Formula  Symmetry  Functional  Isotropic aggregate VP [km/s]  Transverse elastic wave velocity in the polycrystal [km/s]  Debye temperature from elastic constants [K]
trigonal CaBiAsO₆  #149  DFT-PBEsol  5.326  2.889  407.0